Simulation summary

Within DFT-r2SCAN, PtCo7 (space group Fm-3m, cubic) is found to have a unit cell volume of 369.3 Å³ and a number of atoms in the cell of 32.
Within MACE-MPA-0 (machine-learned potential), SnSrSe2 (space group P4/mmm, tetragonal) is found to have a unit cell volume (Z = 1) of 118.1 Å³.
Within DFT-r2SCAN, Li4MgBi3 (space group I4/mmm) is found to have a unit cell volume (16 atoms) of 366.7 Å³.
AlNiFe2C (space group P4/mmm, tetragonal) was studied in DFT-PBEsol, where its unit cell volume (5 atoms) equals 51.29 Å³.
NiHgLi2F6 (space group P21/c, monoclinic) was studied in r2SCAN+U, where its unit cell volume equals 226.8 Å³ and its number of atoms in the cell equals 20.
GaTi2S (space group R3m, rhombohedral) was studied in DFT-PBEsol, where its unit cell volume (hexagonal axes) equals 188.6 Å³ and its number of atoms in the cell equals 12.
Co2Ru2TiTa (space group Imm2, orthorhombic) was studied in rev-vdW-DF2, where its unit cell volume equals 165.8 Å³ and its number of formula units Z equals 2.
Within GFN1-xTB (tight binding), Al2Ga5YO12 (space group R3, rhombohedral) is found to have a unit cell volume (hexagonal axes) of 627.9 Å³ and a number of atoms in the cell of 60.
HgCdTe2 (space group P-4m2, tetragonal) was studied in Stillinger-Weber (force field), where its unit cell volume (4 atoms) equals 135.4 Å³.
Within rSCAN, AlTi3C (space group Pm-3m, cubic) is found to have a unit cell volume (5 atoms) of 72.25 Å³ and a volume per atom of 14.45 Å³.
Within DFT-r2SCAN, AlKSe2 (space group I-42d, tetragonal) is found to have a unit cell volume (Z = 4) of 459.0 Å³.
zinc-blende cobalt(II) oxide (space group F-43m, cubic) was studied in r2SCAN+U+rVV10, where its unit cell volume (Z = 4) equals 93.92 Å³.
MgNiMnO9P2 (space group Pnma, orthorhombic) was studied in r2SCAN+U, where its unit cell volume (Z = 4) equals 607.0 Å³.
Nb2ZrPb3O9 (space group Pm, monoclinic) was studied in DFT-PBE, where its unit cell volume (Z = 1) equals 211.1 Å³.
Within DFT-PBEsol, Nb2C (space group P-3m1) is found to have a unit cell volume (3 atoms) of 41.37 Å³.
SbVP2I2 (space group P-6m2, hexagonal) was studied in PBE+D3(BJ), where its unit cell volume (6 atoms) equals 149.2 Å³.